According to r²SCAN, vanadium arsenide (VAs) [I4₁md] has a R at λ = 450 nm of 43 %, a R at λ = 550 nm of 47 %, a R at λ = 633 nm of 50 % and a R at λ = 650 nm of 50 %.